Calculated properties

r2SCAN run on MoO2F2 (R3m, rhombohedral) finished: atomic volume = 16.4 Å3/atom
r2SCAN run on V2NF (P21/c) finished: highest magnetic moment on any atom = 1.72 μB, spontaneous magnetization = 0.00 T, energy of the lowest non-ferromagnetic order relative to the ferromagnetic state = -456 meV per magnetic atom
LDA run on Heusler ScNi2Sn (Fm-3m) finished: N(E) within ~0.2 eV of EF = 0.615 states/eV per atom, Fermi-surface average of vF = 3.790 10⁵ m/s
PET-OMAD-S (machine-learned potential) run on W2IrPt (Pmm2) (remark: without LO-TO splitting) finished: highest optical phonon frequency at Γ = 189 cm⁻¹
PBE run on Ta3WOs4B2 (P4/mbm) finished: E_f = -0.33 eV per atom
r2SCAN run on Sb2O3(TeO3) (P21, monoclinic) finished: E_f = -1.28 eV per atom
MACE-MPA-0 (machine-learned potential) run on MoV2 (Fd-3m) finished: lowest q = 0 optical phonon frequency ν_opt (minus sign if imaginary) = 136.6 cm⁻¹
HSE (33% exact exchange) defect energies in mass action run on GaP grown at 900 °C (anion share 0.35) with Be at a doping level of 10^19.1 cm⁻³ finished: base-10 logarithm of the hole concentration per cm³ = 18.98